First-principles data

DFT (r2SCAN) gives SrBiRhO6 (P-31c) a maximum sphere-projected spin moment of 0.89 μ_B.